IrTa3W2 (space group P4/mmm) / r²SCAN / abs. cross section per particle volume (small sphere in water, 400–700 nm) 13 μm²/μm³ / abs. cross section per particle volume (small sphere in water, 700–1350 nm) 3.4 μm²/μm³
Ba2MgIn3Al4 (space group P-4m2) / r²SCAN / abs. cross section per particle volume (small sphere in water, 400–700 nm) 11 μm²/μm³ / abs. cross section per particle volume (small sphere in water, 700–1350 nm) 4.9 μm²/μm³
Au6Pd2Ti (space group C2/m) / r²SCAN / abs. cross section per particle volume (small sphere in water, 400–700 nm) 13 μm²/μm³ / abs. cross section per particle volume (small sphere in water, 700–1350 nm) 3.4 μm²/μm³
AuGa2Sc3 (space group P4/mmm) / r²SCAN / abs. cross section per particle volume (small sphere in water, 400–700 nm) 17 μm²/μm³ / abs. cross section per particle volume (small sphere in water, 700–1350 nm) 4.8 μm²/μm³